r²SCAN predicts that Cs2AuBrF8 (Immm) has a cell volume V of 458.2 Å³, a number of formula units Z of 2 and a volume per atom of 19.09 Å³.
SevenNet-0 (machine-learned potential) predicts that Ba3B2Sn3O12 (P-62m) has a cell volume V (20 atoms) of 288.6 Å³.
r²SCAN predicts that the cobalt germanide Co3Ge (Fm-3m) has a cell volume V (Z = 4) of 180.6 Å³.
r²SCAN predicts that Sc2TiAlN (P4/mmm) has a cell volume V (Z = 1) of 79.72 Å³.
SCAN+rVV10 gives the beryllium mercury zinc sulfide BeHgZn3S5 (Imm2) a cell volume V (Z = 2) of 385.4 Å³ and a volume per atom of 19.27 Å³.
r²SCAN gives CuBSeS (Cc) a cell volume V of 246.7 Å³, a number of formula units Z of 4 and a volume per atom of 15.42 Å³.
HSE06 predicts that the zirconium niobium tungsten carbide ZrNb2WC4 (R3m) has a cell volume V (hexagonal axes) of 268.6 Å³ and a number of formula units Z of 3.
HSE06 predicts that NbW4Co5 intermetallic (P4/mmm) has a cell volume V of 130.8 Å³ and a number of formula units Z of 1.
HSE06 predicts that the thallium bismuth telluride TlBiTe2 (R-3m) has a cell volume V (hexagonal axes) of 423.6 Å³ and a number of atoms in the cell of 12.
PET-OMat-S (machine-learned potential) gives Zr3FeCu intermetallic (C2/m) (remark: doubtful) a cell volume V of 374.3 Å³ and a number of formula units Z of 4.
GGA-PBEsol gives the cadmium manganese zinc telluride Cd2MnZnTe4 (Cm) a cell volume V (Z = 2) of 509.8 Å³ and a volume per atom of 31.86 Å³.
SevenNet-0 (machine-learned potential) gives BaNi intermetallic (P63/mmc) a cell volume V of 111.0 Å³, a number of formula units Z of 2 and a volume per atom of 27.75 Å³.